{"compound": "Ta3CdP2S2", "space_group": "P-62m, No. 189", "method": "r2SCAN", "flatness of the equilibrium crystal shape": 5.24, "dominant facet family's share of the equilibrium crystal shape (ECS) area [%]": 70, "⟨γ⟩_Wulff [J/m²]": 0.62, "energy of formation for a particle 5 nanometres in size [eV atom⁻¹]": -0.844}
{"compound": "Hf3Pd2PtAl3", "space_group": "P-6", "method": "r2SCAN", "Al 3p electron count per atom (filled states)": 2.4, "EF-referenced center of mass of the occupied Al 3p partial DOS [eV]": -3.09}